DFT results

At the r²SCAN level, TiCo<sub>6</sub>Al (P4/mmm, tetragonal) shows an energy above the ground-state hull of 142 meV atom⁻¹, an atomization energy per atom of 4.74 eV atom⁻¹, a DOS at the Fermi level of 0.47 per eV per atom, an unrenormalised electronic heat capacity coefficient of 8.88 mJ/(mol K²) and a ρ<sub>calc</sub> of 7.73 g/cm3.